First-principles data

ScSbSe3 (space group R3m, rhombohedral), at 300 K
functional: r2SCAN+rVV10
κL along a: 3.9 W m⁻¹ K⁻¹
lattice thermal conductivity along [010]: 3.9 W m⁻¹ K⁻¹
lattice thermal conductivity along [001]: 1.4 W m⁻¹ K⁻¹

Lu4HfO8 (space group Cmc2_1, orthorhombic)
functional: PBE0
electronic dielectric constant: 3.34
wavenumber of the lowest optical phonon at the Γ point: 38 1/cm
wavenumber of the highest vibrational mode at the Brillouin zone center with TO–LO splitting: 729 1/cm

K2HgUI6 (space group R3)
functional: r2SCAN+U
me* in the ab plane: 17 mₑ
electron effective mass along the c axis: 14 mₑ

CdF2 (110) (fluorite type) with a Cu (111) overlayer
functional: r2SCAN+rVV10 with HSE06 band edges
n-type Schottky barrier height: 0.970 eV

Y3Sc (space group Cmcm, orthorhombic)
functional: r2SCAN
magnetic moment at the Sc site: 0.62 Bohr magnetons

BaRu2Al9 (space group P6/mmm, hexagonal)
functional: r2SCAN
K0: 84 GPa

ScHf4Ru5 (space group P4/mmm, tetragonal)
functional: r2SCAN
optical absorption per unit volume of a small spherical particle in water between 400 and 700 nm: 11 μm²/μm³
optical absorption per unit volume of a small spherical particle in water between 700 and 1350 nm: 4.3 μm²/μm³

Sc2Zr2N3 (space group C2/m, monoclinic)
functional: r2SCAN
shear modulus μ: 116 GPa
elastic modulus: 285 GPa
Poisson ratio: 0.23
crystal density: 5.51 g/cm^3
modulus of hydrostatic compression: 177 GPa
A^U: 0.21

CrRu4Al3 (space group P4/mmm, tetragonal)
functional: r2SCAN
average QTAIM atomic volume of Cr: 9.5 Å3
average QTAIM atomic volume of Ru: 20.3 Å3
average QTAIM atomic volume of Al: 5.0 Å3

Rb2Mn2(SO4)3 langbeinite
functional: r2SCAN+U
net magnetization: 0.00 μ_B/atom

cubic BaO (100)/monoclinic LaTaO4 (100) heterostructure
functional: r2SCAN+rVV10 with HSE06 band edges
VBM of BaO relative to LaTaO4: 1.59 eV
CBM of BaO relative to LaTaO4: -0.182 eV

FeRhAu2 (space group P4mm, tetragonal)
functional: r2SCAN
PDOS(EF) of iron 3d orbitals per eV per atom of Fe: 0.51
PDOS(EF) of rhodium 4d orbitals per eV per atom of Rh: 0.53
PDOS(EF) of gold 5d orbitals per eV per atom of Au: 0.11

Zr7Ta (space group Fm-3m, cubic)
functional: r2SCAN
cell volume per atom: 22.5 A^3/atom

LiHfIrGe (space group F-43m, cubic), on the lattice of LiHfIrSi
functional: HLE17
calculated energy band gap: 1.39 eV

thulium phosphide (TmP) (space group Fm-3m, cubic), mobile holes (h⁺)
functional: r2SCAN + spin-orbit coupling
remark: The undoped crystal's own electrons and holes change the coefficient by 10 μV/K or more up to 10²¹ per cm³ at 300 K, up to 10²¹ at 600 K and up to 10²¹ at 900 K, and the second set's often at heavier doping and lower temperature too. Those values, of which some even have their sign reversed, hang on the overlap, and on giving electrons and holes the same relaxation time. r2SCAN can close a real gap. In the DFT code and without spin-orbit coupling, HSE06 gives these bands no gap
thermopower at 600 K for a doping level of 1e+18 cm⁻³: -9 uV/K
thermopower at 600 K for a doping level of 1e+19 cm⁻³: -9 uV/K
thermopower at 600 K for a doping level of 1e+20 cm⁻³: -7 uV/K
thermopower at 600 K for a doping level of 1e+21 cm⁻³: 17 uV/K

Sr2La2TaNbV2O12 (space group Pc, monoclinic)
functional: r2SCAN+U
shear modulus μ: 79 GPa
elastic modulus: 203 GPa

P-3m1 La2O3(0001) on P63/mmc Ru(0001)
functional: r2SCAN+rVV10
remark: this method missed its lab check
bulk static εr of the film material along the surface normal: 24.9
clamped-ion bulk permittivity of the film material in the film thickness direction: 4.42

Al4GeO8 (space group C2/m, monoclinic), antisite Ge on the Al sublattice, site 4i at 0.24 0 0.64, in the growth that favours it most
functional: r2SCAN with HSE06 band edges
E_form at the VBM (q = +1): -2.63 eV
E_form at the VBM (q = 0): 2.46 eV
E_form at the VBM (q = -1): 7.31 eV

NbNiB2 (space group Pnma, orthorhombic)
functional: r2SCAN
ε1 at 633 nm: 1.8
imaginary permittivity ε″ at 633 nm: 23

YCo4Ge (space group Cmmm, orthorhombic)
functional: r2SCAN
electronic density of states at the Fermi level N(EF): 0.56 per eV per atom

Fr3CaMn2F9 (space group P-3m1, trigonal)
functional: r2SCAN+U
calculated energy band gap: 4.99 eV

Cu6Zn5Al (space group Cmmm, orthorhombic)
functional: r2SCAN
cell volume per atom: 12.5 A^3/atom

pyroxene SrMnGe2O6, at 300 K
functional: r2SCAN+U
phonon thermal conductivity in the a direction inside one 100 nm grain: 3.1 W m⁻¹ K⁻¹
single-grain lattice thermal conductivity κl (b axis, 100 nm grain): 2.7 W m⁻¹ K⁻¹
single-grain lattice thermal conductivity κl (c axis, 100 nm grain): 3.7 W m⁻¹ K⁻¹

MoRh6Pt2 (space group C2/m, monoclinic)
functional: r2SCAN
reflectance at 450 nm: 73 %
reflectance at 550 nm: 76 %
reflectance at 633 nm: 77 %
reflectance at 650 nm: 78 %

CrTa2O6 (space group C2/m)
functional: r2SCAN+U
effective mass of electrons: 4.20 mₑ

Ba2CaOsO6 (space group I4/m, tetragonal)
functional: AM05
remark: not the ground state; doubtful: the smearing may have much effect on the result
net magnetization: 0.09 μ_B/atom

Ca2RuZn2 (space group Immm, orthorhombic)
functional: r2SCAN
colour parameter L*: 79
a*: 0.00
CIELAB b*: -2
C* (CIELAB color): 2

HgCdGeO4 (space group Cmcm, orthorhombic)
functional: r2SCAN
convex hull distance ΔE_hull: 13 meV per atom
E_coh: 3.67 eV atom⁻¹
crystal density: 7.85 g/cm^3
ΔEf with SOC: -1.274 eV atom⁻¹

Sr3CaPtO6 (space group R-3c), at 300 K
functional: r2SCAN
phonon thermal conductivity in the a direction inside one 100 nm grain: 3.6 W m⁻¹ K⁻¹
single-grain lattice thermal conductivity κl (b axis, 100 nm grain): 3.6 W m⁻¹ K⁻¹
single-grain lattice thermal conductivity κl (c axis, 100 nm grain): 5.1 W m⁻¹ K⁻¹

Y6CoAl2 (space group Imm2, orthorhombic)
functional: r2SCAN
calculated energy band gap: 0.00 eV

La4CO3 (space group Cmmm, orthorhombic)
functional: r2SCAN
second-order elastic constant C44: 57.5 GPa
second-order elastic constant C55: 80.2 GPa
second-order elastic constant C66: 52.1 GPa

CaScAlSiO6 (space group P2_1/c, monoclinic)
functional: r2SCAN
RMS atomic displacement (O, a axis, 298 K): 0.078 Å
O rms displacement from equilibrium along b, ⟨u_b²⟩^(1/2), at 298 K: 0.082 Å
298 K rms displacement ⟨u_c²⟩^(1/2) of oxygen atoms: 0.077 Å